First-principles data

compound; space group; case; method; remark; result
Y₆MoO₁₂(0001) surface; R3̄; top layer 3 O, then 3 O and 3 Y; r2SCAN meta-GGA; -; Δz of surface O (positive away from the slab center) -0.10 Å
C₂H₈NO₂P; P2₁/c; -; r²SCAN+rVV10; -; "E above hull 57 meV/atom; energy of cohesion 4.10 eV atom⁻¹; crystal density 1.58 g/cc"
Nb3SnH; Ama2; (110) surface; r2SCAN meta-GGA; -; vacuum work function 4.0 eV
Fe₂Au₆Ag; C2/m; -; EAM (force field); -; "Voigt–Reuss–Hill shear modulus 44.13 GPa; polycrystalline Young's modulus (Hill) 122.0 GPa; Poisson's ratio from the Hill-averaged bulk and shear moduli 0.382; v_L (polycrystal) 3.744 km/s; S-wave velocity of the polycrystalline material 1.634 km/s; Debye temperature from elastic constants 219.7 K"
cubic CoSe2; Pa-3; -; HSE06 hybrid DFT; -; theoretical E_g (one spin channel) 1.97 eV
LaCo₂Zn₂; C2/m; -; r2SCAN meta-GGA; -; "free-carrier plasma frequency 2.87 eV; root-mean-square Fermi velocity 3.36 ×10⁵ m/s; ρλ 21.5 ×10⁻¹⁶ Ω m²; lowest free-carrier plasma energy 2.29 eV; largest principal plasma frequency 3.28 eV; product of resistivity and electron mean free path along the most favourable axis 17.2 ×10⁻¹⁶ Ω m²"
CsTlCu₂Br₃Cl; P1; under biaxial strain of -2.4% in the (001) plane; DFT (PBEsol); -; theoretical band gap 2.6 eV
RbYSe₄; P4/nbm; -; r²SCAN+rVV10; -; "closest Se–Se contact distance 2.40 Å; shortest Y–Se distance 2.97 Å; shortest Rb–Se distance 3.52 Å"
ZrNbMn₂B₈; P2/m; double counting: fixed, bands: r2scan, kelvin: 600; r²SCAN+DMFT at 600 K with a fixed double counting; -; smaller of the magnetic-ion shares of the valence and conduction band edge states in DMFT, taken as 0 when no gap exists or a wide band sets it 0.00 %
Zr₆₇W₃₃ glass; -; -; r2SCAN meta-GGA; "a learned potential made the glass; some cells are partly ordered; this method failed its lab check"; "total thermal conductivity k (100 K) 2.17 W m-1 K-1; total thermal conductivity k (150 K) 3.09 W m-1 K-1; total thermal conductivity k (200 K) 3.98 W m-1 K-1; total thermal conductivity k (250 K) 4.85 W m-1 K-1; total thermal conductivity k (400 K) 7.48 W m-1 K-1; total thermal conductivity k (500 K) 9.24 W m-1 K-1"
Mg₃HgTe₄; P4̄3m; H at an interstitial site; HSE06 hybrid DFT; -; "E(+1/−1) - E_VBM 1.44 eV; E_CBM - E(+1/−1) 0.55 eV"
NaMn₇O₁₂; Im3̄; -; r2SCAN meta-GGA; -; "largest local moment 3.33 Bohr magnetons; saturation magnetic polarisation J_s 1.56 T; modulus of the electron spin polarization P(E_F) 100 %"